DFT results

## ZrAuIn (space group F-43m)
r²SCAN results
conventional cell volume: 270.5 Å³
number of atoms in the cell: 12

## Al3CuNi2 (space group P-3m1)
HSE06 results
conventional cell volume (Z = 1): 73.04 Å³

## Al3Ga2 (space group R-3m)
r²SCAN results
conventional cell volume (hexagonal axes): 245.7 Å³
number of formula units Z: 3
volume per atom: 16.38 Å³

## C2H9N4O4As (space group Cc)
r2SCAN+D3(BJ) results
conventional cell volume: 724.1 Å³
number of atoms in the cell: 80
volume per atom: 9.051 Å³

## CoC (space group Cmcm)
r2SCAN+rVV10 results
conventional cell volume: 65.44 Å³
number of formula units Z: 4
volume per atom: 8.180 Å³

## F2KMg2NaO10Si4 (space group C2/m)
r²SCAN results
conventional cell volume: 482.4 Å³
number of formula units Z: 2

## LiAg3ZrSe4 (space group P-43m)
HSE06 results
conventional cell volume (Z = 1): 241.5 Å³

## FSbSeSr (space group P21/m)
r2SCAN+rVV10 results
conventional cell volume: 191.6 Å³
number of formula units Z: 2